First-principles data

| Formula | Symmetry | System | Method | Remark | Result |
|---|---|---|---|---|---|
| NaTl2AlF6 | R-3m | - | r2SCAN meta-GGA | - | calculated minimum direct band gap 5.28 eV; calculated band-gap energy (incl. SOC) 4.91 eV |
| Mn2Pd3Pt3 | Pmmm | - | r2SCAN meta-GGA | metallic, and in good metals electrons carry most of the heat | Pugh's ratio B/G 2.79; vl 4.46 km s⁻¹; transverse sound velocity 2.20 km s⁻¹; average elastic wave velocity vm 2.47 km s⁻¹; characteristic Debye temperature Θ 299 K; κL,min 0.81 W/m·K |
| C substituting for Si at the NiSi(101)/Si(111) interface | - | incorporated dose: 1.95x10^14 at/cm2 | r2SCAN meta-GGA | another sort of site lies lower; a lone dopant may differ; an idealized interface; this method failed its lab check | electron injection barrier at the contact 0.59 eV; φB,p 0.19 eV |
| TiCu4Zn3 | P4/mmm | - | r2SCAN meta-GGA | - | σ_abs/V for a small spherical nanoparticle in water at λ = 400–700 nm 12 μm²/μm³; σ_abs/V for a small spherical nanoparticle in water at λ = 700–1350 nm 5.9 μm²/μm³ |